{"compound": "ZnPt2Mg2Si", "space_group": "Ibam", "method": "r2SCAN", "formation energy [eV per atom]": -0.66}
{"compound": "PtHg", "space_group": "P4/mmm", "method": "rVV10", "formation energy [eV per atom]": 0.05}
{"compound": "ZnCoFe", "space_group": "P6_3/mmc", "method": "r2SCAN", "formation energy [eV per atom]": 0.09}
{"compound": "Al4SiC4", "space_group": "Pnma", "method": "HSE06", "formation energy [eV per atom]": -0.17}
{"compound": "VLa2CaO6", "space_group": "R-3", "method": "HSE06", "formation energy [eV per atom]": -3.19}
{"compound": "SiSSe", "space_group": "C2/m", "method": "LDA", "remark": "doubtful: it includes the strain energy of another functional's geometry", "formation energy [eV per atom]": -0.54}
{"compound": "Ga2SbS4", "space_group": "I4/m", "method": "GAM", "formation energy [eV per atom]": -0.37}
{"compound": "Bi2FeHfO6", "space_group": "P21/c", "method": "r2SCAN+U", "formation energy [eV per atom]": -2.10}